DFT results

Task: estimate the r2SCAN+D3(BJ) result for Pt2PdSe6 (P-31c).
Answer: cell volume 367.4 Å³, number of formula units Z 2 and volume per atom 20.41 Å³

Q: What does PET-OMat-S (machine-learned potential) give for gamma-CuTi-type TiAg?
A: The cell volume (4 atoms) is 69.93 Å³.

Task: estimate the DFT-LDA result for YAl (Cmcm).
Answer: cell volume 184.8 Å³ and number of formula units Z 4

Task: estimate the r2SCAN meta-GGA result for Mg3Au2Zn (Cmmm).
Answer: cell volume (12 atoms) 207.8 Å³

Task: estimate the DFT (PBEsol) result for dipotassium cyanamide (C2/m).
Answer: cell volume (10 atoms) 174.7 Å³ and volume per atom 17.47 Å³

Q: What does HSE06 hybrid DFT give for CaPdAgZn (R3m)?
A: The cell volume (hexagonal axes) is 255.1 Å³ and the number of atoms in the cell is 12.

Q: What does LAK give for β-Ga2O3 (C2/m)?
A: The cell volume is 216.4 Å³, the number of formula units Z is 4 and the volume per atom is 10.82 Å³.

Task: estimate the MACE-MPA-0 (machine-learned potential) result for NbVTi$_2$O$_8$ (C222).
Answer: cell volume 297.1 Å³ and number of atoms in the cell 24

Q: What does DFT (PBEsol) give for rock-salt strontium monosulfide (Fm$\bar{3}$m)?
A: The cell volume is 213.6 Å³ and the number of atoms in the cell is 8.

Task: estimate the r2SCAN meta-GGA result for ScAlN$_2$ (P4/mmm).
Answer: cell volume 40.21 Å³, number of formula units Z 1 and volume per atom 10.05 Å³

Task: estimate the r2SCAN meta-GGA result for CaAgAs (P6$_3$/mmc).
Answer: cell volume 134.0 Å³, number of atoms in the cell 6 and volume per atom 22.34 Å³

Task: estimate the HSEsol result for Nb$_2$Ge (I4/mcm).
Answer: cell volume (12 atoms) 198.2 Å³ and volume per atom 16.51 Å³

Task: estimate the HSE06 hybrid DFT result for AgZn$_3$GaS$_5$ (P1).
Answer: cell volume 414.2 Å³ and number of atoms in the cell 20

Task: estimate the r2SCAN meta-GGA result for vanadium digermanide (I4/mmm).
Answer: cell volume 86.86 Å³ and number of atoms in the cell 6

Q: What does r2SCAN meta-GGA give for CaCdSe$_2$ (R$\bar{3}$m)?
A: The cell volume (hexagonal axes, 12 atoms) is 296.2 Å³ and the volume per atom is 24.68 Å³.

Q: What does r2SCAN meta-GGA give for In$_2$GaP$_2$As (Imm2)?
A: The cell volume is 296.5 Å³ and the number of atoms in the cell is 12.

Q: What does DFT (PBEsol) give for A15 Cr$_3$Rh?
A: The cell volume (Z = 2) is 95.52 Å³ and the volume per atom is 11.94 Å³.

Q: What does rigid-ion Morse (force field) give for Mg3ZnO4 (Pmmm)?
A: The cell volume (8 atoms) is 75.26 Å³.

Task: estimate the DFT (PBE) result for InAl$_2$NAs$_2$ (I$\bar{4}$m2).
Answer: cell volume (12 atoms) 235.8 Å³

Q: What does PET-OMat-S (machine-learned potential) give for In$_5$AlP$_6$ (Pm)?
A: The cell volume (12 atoms) is 304.6 Å³.

Q: What does r2SCAN+SOC give for LaFeSi (P4/nmm)?
A: The cell volume (Z = 2) is 120.5 Å³.

Task: estimate the MS-B86bl result for Hg$_2$ZnCdS$_4$ (Cm).
Answer: cell volume 394.5 Å³ and number of formula units Z 2

Q: What does DFT (PBE) give for SiGeO4 (C2221)?
A: The cell volume is 366.2 Å³ and the number of formula units Z is 4.

Task: estimate the r2SCAN+D3(BJ) result for SrZnO2 (P3121).
Answer: cell volume 180.1 Å³, number of formula units Z 3 and volume per atom 15.00 Å³

Task: estimate the MACE-MPA-0 (machine-learned potential) result for HfV2WN2 (P4mm).
Answer: cell volume (6 atoms) 71.04 Å³

Task: estimate the r2SCAN+rVV10 result for La$_2$O$_2$(O$_2$) (Immm).
Answer: cell volume (12 atoms) 195.6 Å³

Task: estimate the r2SCAN+rVV10 result for La$_5$BiTe$_5$ (C2/m).
Answer: cell volume (22 atoms) 814.4 Å³

Q: What does r2SCAN meta-GGA give for Mg4RhAu (Cmmm)?
A: The cell volume is 212.3 Å³ and the number of formula units Z is 2.

Task: estimate the DFT (PBEsol) result for Co$_4$Pd$_3$Pt (Cm).
Answer: cell volume 204.2 Å³, number of formula units Z 2 and volume per atom 12.76 Å³

Task: estimate the r2SCAN+rVV10 result for Ga3PSe3 (C2221).
Answer: cell volume (Z = 4) 647.9 Å³

Q: What does r2SCAN meta-GGA give for Sc5CoPt2In2 (P4/mbm)?
A: The cell volume (20 atoms) is 403.2 Å³ and the volume per atom is 20.16 Å³.

Q: What does PET-OMAD-S (machine-learned potential) give for CsKSe (P4/nmm)?
A: The cell volume is 229.8 Å³ and the number of formula units Z is 2.